DFT results

Task: estimate the PET-OMAD-S (machine-learned potential) result for Pt$_{3}$SiGe$_{4}$ (R3m, #160).
Answer: frequency of the lowest Γ-point optical mode (negative values denote imaginary frequencies) 23.13 cm-1

Task: estimate the HSE result for the $\mathrm{V_{O}}$ defect in alpha-beryllium monoxide (remark: further charges may be stable).
Answer: zero-phonon line for electron capture in charge state +1 5.48 eV, Franck–Condon shift for electron capture at charge +1 1.91 eV, mean phonon energy ħω for electron capture at q = +1 90 meV, lower bound on the Huang–Rhys factor S for electron capture in charge state +1 21.3, classical barrier for nonradiative electron capture in the +1 charge state 1.66 eV and emission maximum assuming radiative electron capture by a center of charge +1 3.56 eV

Task: estimate the r²SCAN+rVV10 result for Cs2AgRuCl6 (P-3m1).
Answer: shortest Ru–Cl distance 2.40 Å, shortest Ag–Cl distance 2.69 Å and shortest Cs–Cl distance 3.58 Å

Q: What does r²SCAN give for Na2Cu(CO3)(PO4) (P21/m)?
A: The energy above hull (E$_{hull}$) is 7 meV per atom, the atomization energy per atom is 4.88 eV/atom and the mass per unit volume is 3.04 g cm⁻³.

Q: What does r²SCAN+U shifted to the HSE06 gap give for YTiO$_{3}$ (Cc, #9)?
A: The calculated energy difference ΔE (absorption onset minus band gap) is 0.22 eV, the linear absorption coefficient (direct transitions, 589 nm) is 5.9 per μm and the ideal PCE at 0.5 μm absorber thickness (direct transitions only) is 23.1 %.

Task: estimate the r²SCAN+U result for Ni$_{2}$PtF$_{6}$ (P4$_{2}$/mnm, #136).
Answer: largest altermagnetic band splitting 0.21 eV, avg. altermagnetic splitting ΔE$_{avg}$ 0.048 eV and altermagnetic (AM) stabilisation energy ΔE = min(E$_{non}$-AM) − min(E$_{AM}$) 3.5 meV per magnetic atom

Q: What does r²SCAN+rVV10 give for zircon-type ZrSiO$_{4}$(101) covered by Pt(001) (remark: this method failed a lab check: a work of adhesion's change between two substrates)?
A: The interfacial work of separation is 1.55 J/m², the work of adhesion (capped at twice the metal surface energy) is 1.55 J/m² and the equilibrium wetting angle θ$_{eq}$ is 112 deg.

Q: What does r²SCAN give for BaVTeO$_{6}$ (P$\bar{3}$1c, #163)?
A: The average Bader volume of Ba is 25.7 Å3, the average Bader volume of V is 6.9 Å3, the average Bader volume of Te is 8.9 Å3 and the average Bader volume of O is 15.4 Å3.

Q: What does r²SCAN+U shifted to the HSE06 gap give for MnNb4O12 (P1)?
A: The refractive index (589 nm, 14° from c) is 2.34, the refractive index n along [010] at λ = 589 nm is 2.36 and the n (λ = 589 nm, E at 12° to a) is 2.39.

Task: estimate the r²SCAN result for Hf$_{5}$S$_{8}$ (C2/m, #12).
Answer: plasma frequency 2.83 eV, √⟨v_F²⟩ 4.59 ×10⁵ m/s, ρ$_{0}$ × λ 29.2 ×10⁻¹⁶ Ω m², lowest plasma frequency ω$_{p}$ 1.34 eV, highest plasma frequency ω$_{p}$ in any direction 3.45 eV and ρλ product along the best axis 19.9 ×10⁻¹⁶ Ω m²

Q: What does r²SCAN give for SrTi4(AsO4)6 (R-3)?
A: The shortest As–O distance is 1.68 Å, the shortest Ti–O distance is 1.88 Å and the shortest Sr–O distance is 2.55 Å.

Task: estimate the r²SCAN result for La$_{5}$Rh$_{2}$Au$_{5}$ (C2/m, #12).
Answer: real dielectric function ε$_{1}$(633 nm) -0.75 and absorptive part ε$_{2}$ of the complex permittivity for 633 nm light 16

Task: estimate the r²SCAN+U result for CoAuO$_{2}$ (P6$_{3}$/mmc, #194).
Answer: mass per unit volume 10.88 g cm⁻³ and formation energy ΔE$_{cp}$ relative to the most competing phases -37 meV per atom

Q: What does r²SCAN + SOC give for C$_{13}$H$_{9}$N$_{3}$O$_{6}$S$_{4}$ (P$\bar{1}$, #2)?
A: The spin splitting ΔE$_{VB}$ is 0.00 meV, the spin-splitting parameter α of the valence band is 0.00 eV Å, the energy separation of the spin-split conduction bands is 0.00 meV and the spin-splitting coefficient α for conduction electrons is 0.00 eV Å.

Q: What does r²SCAN give for ZrFeGe₃ (Pbcm)?
A: The E$_{form}$ is -0.33 eV/atom.

Q: What does r²SCAN+U give for Ni$_{9}$O$_{10}$ (P$\bar{1}$, #2)?
A: The specific heat at constant volume at 298 K is 0.542 kJ/(kg K).

Q: What does r²SCAN+rVV10 give for ordered NaMg$_{2}$In$_{0.8}$Ga$_{0.2}$Te$_{4}$ (P2$_{1}$, #4)?
A: The mass per unit volume is 4.06 g cm⁻³, the formation energy ΔE$_{cp}$ relative to the most competing phases is 23 meV per atom and the atomization energy per atom is 3.03 eV/atom.

Task: estimate the HSE06+BSE result for molybdic anhydride-II (P2$_{1}$/m, #11) (+1.5% uniaxial strain along [100]).
Answer: binding energy of the lowest zero-momentum exciton 1.329 eV, optical gap (lowest bright exciton) 3.748 eV and refractive index at 589 nm including excitonic effects 2.438
Experiment gives unstrained MoO3 (Pnma) a refractive index of 2.3.

Task: estimate the r²SCAN+U shifted to the HSE06 gap result for PbCuNiF$_{6}$ (P$\bar{3}$1c, #163).
Answer: n(0) 1.58, optical dielectric constant 2.51, RI at 589 nm 1.60, zero-frequency electronic birefringence Δn(0) 0.020, optical anisotropy Δn (589 nm) 0.021 and ν$_{d}$ 53

Q: What does r²SCAN + SOC give for holes in KDP-type monoammonium arsenate (remark: The holes are so heavy that they may hop rather than move in bands, which the calculation assumes)?
A: The Seebeck coefficient α for a doping density of 1e+18/cm³ at 600 K is 861 μV/K, the Seebeck coefficient α for a doping density of 1e+19/cm³ at 600 K is 663 μV/K, the Seebeck coefficient α for a doping density of 1e+20/cm³ at 600 K is 464 μV/K and the Seebeck coefficient α for a doping density of 1e+21/cm³ at 600 K is 264 μV/K.

Task: estimate the r²SCAN+D4 result for ordered GeSe$_{0.5}$S$_{0.5}$ (Pmn2$_{1}$, #31).
Answer: mass per unit volume 4.70 g cm⁻³

Task: estimate the r²SCAN result for YRhO$_{3}$ (Cmcm, #63).
Answer: volume 11.2 Å³/atom

Task: estimate the HSE06 + SOC result for the GaN/Al$_{0.5625}$Ga$_{0.4375}$N interface, pseudomorphic on Al$_{0.5625}$Ga$_{0.4375}$N(0001).
Answer: conduction-band edge of Al$_{0.5625}$Ga$_{0.4375}$N above that of GaN 0.682 eV, calculated energy gap of GaN 3.29 eV and calculated energy gap of Al$_{0.5625}$Ga$_{0.4375}$N 4.47 eV

Task: estimate the GGA-PBEsol result for PbBi2SnO6 (R3).
Answer: frequency of the lowest Γ-point optical mode (negative values denote imaginary frequencies) 74.98 cm-1, average high-frequency dielectric constant 6.808, directionally averaged long-wavelength refractive index 2.609 and birefringence Δn (n$_{e}$ − n$_{o}$) -0.108

Q: What does r²SCAN give for TlInSiF$_{6}$ (P3m1, #156)?
A: The energy above hull (E$_{hull}$) is 10 meV per atom, the atomization energy per atom is 4.41 eV/atom, the mass per unit volume is 5.47 g cm⁻³ and the energy of formation including the spin-orbit interaction is -2.780 eV/atom.

Q: What does GGA-PBEsol give for Hf$_{2}$In$_{2}$N (R$\bar{3}$m, #166) (at 4 GPa)?
A: The frequency of the lowest Γ-point optical mode (negative values denote imaginary frequencies) is 55.28 cm-1.

Q: What does r²SCAN give for HfTi$_{5}$Ru$_{6}$ (Immm, #71)?
A: The Hf 5d orbital occupancy per atom is 3.0, the occupied Hf 5d band centre relative to E$_{F}$ is -3.24 eV, the Ti 3d orbital occupancy per atom is 2.7, the occupied Ti 3d band centre relative to E$_{F}$ is -2.75 eV, the Ru 4d orbital occupancy per atom is 7.4 and the occupied Ru 4d band centre relative to E$_{F}$ is -3.04 eV.

Task: estimate the revPBE+D3 result for LaIr$_{3}$ (R$\bar{3}$m, #166).
Answer: total magnetic moment per atom 0.00 μB per atom

Task: estimate the r²SCAN+rVV10 result for K$_{4}$La$_{3}$AcSe$_{8}$ (R$\bar{3}$m, #166).
Answer: energy above hull (E$_{hull}$) 3 meV per atom, atomization energy per atom 4.71 eV/atom, mass per unit volume 4.59 g cm⁻³ and energy of formation including the spin-orbit interaction -2.094 eV/atom

Q: What does BLYP give for orthorhombic lanthanum lutetium oxide?
A: The volume is 15.4 Å³/atom.

Q: What does r²SCAN give for Sr$_{2}$Ca$_{6}$La (P$\bar{6}$m2, #187)?
A: The d$_{NN}$(Ca–Ca) is 3.72 Å, the shortest Ca–La distance is 3.90 Å and the d$_{NN}$(Sr–Sr) is 3.98 Å.

Q: What does r²SCAN give for CaNi$_{5}$P$_{3}$ (Cmcm, #63)?
A: The ratio of absorption cross-section to particle volume for a small sphere suspended in water at wavelengths of 400 to 700 nm is 22 μm²/μm³ and the ratio of absorption cross-section to particle volume for a small sphere suspended in water at wavelengths of 700 to 1350 nm is 5.6 μm²/μm³.